- V5Ge (Cmmm): AM05 unit-cell volume 156.3 Å³, number of formula units Z 2
- SnGeHfO6 (P312): HSE06 unit cell volume (Z = 1) 100.0 Å³
- Pb2Zn2Se3Te (Pm): r²SCAN cell volume 231.0 Å³, number of formula units Z 1
- Ba2SrIn3Ge3H3 (R3): GGA-PBEsol volume of the unit cell (hexagonal axes, Z = 3) 803.8 Å³
- Hf3SnO8 (P1): r²SCAN unit cell volume (12 atoms) 139.9 Å³, volume per atom 11.66 Å³
- zirconium silicate (ZrSiO4) (F-43m): optB86b-vdW cell volume (Z = 4) 567.1 Å³, volume per atom 23.63 Å³
- Mg19TiO20 (Cmmm): r²SCAN unit cell volume (Z = 4) 1498 Å³
- SrBeAsP (P21/m): r²SCAN unit cell volume (Z = 2) 159.9 Å³